First-principles data

When Ca1 Ge1 Mg1 (Pnma) is calculated with HSE03+SOC, the cell volume (Z = 4) is 280.4 Å³ and the volume per atom is 23.36 Å³.
When Al1 In1 S4 Sr1 (Ama2) is calculated with PET-OMat-S+D3(BJ) (machine-learned potential), the volume of the unit cell is 673.9 Å³ and the number of atoms in the cell is 28.
When Ir1 La8 Nb7 O48 Ti7 W1 (P1) is calculated with r2SCANh, the conventional cell volume is 903.6 Å³ and the number of formula units Z is 1.
When Ga2 S1 Se1 (P-6m2) is calculated with rev-vdW-DF2, the volume of the unit cell is 187.0 Å³, the number of atoms in the cell is 8 and the volume per atom is 23.38 Å³.